Computed values

1. Fe3Sn2Ge in No. 191: phonons alone in PBEsol, with the spins held in order, at 300 K phonon-limited resistivity at 300 K 22.24 μΩ cm, phonon-limited mean free path of electrons at 300 K 6.8 nm